First-principles data

Within rev-vdW-DF2, SnHgS2 [P-6m2] is found to have a volume of the unit cell of 240.0 Å³ and a number of formula units Z of 2.
Within PBE, ScAlN2 [P4/mmm] is found to have a volume of the conventional unit cell of 40.66 Å³ and a number of atoms in the cell of 4.
Within r2SCAN, WMoSi4 [P4/mmm] is found to have a unit-cell volume (6 atoms) of 80.28 Å³.
fcc Ti was studied in MEAM (force field), where its unit-cell volume (4 atoms) equals 70.60 Å³.
Within r2SCAN+rVV10, TaW2MoCo2 [Fmm2] is found to have a unit cell volume (24 atoms) of 339.3 Å³ and a volume per atom of 14.14 Å³.
Within r2SCAN, Ti4W2Ge3C3 [C2/c] is found to have a unit cell volume (48 atoms) of 633.6 Å³ and a volume per atom of 13.20 Å³.
AgCu3O2 [R-3m] was studied in PBEsol, where its unit cell volume (hexagonal axes, Z = 3) equals 247.9 Å³.
Within HSE06, BaPdCdGa [R3m] is found to have a unit cell volume (hexagonal axes, 12 atoms) of 322.9 Å³ and a volume per atom of 26.91 Å³.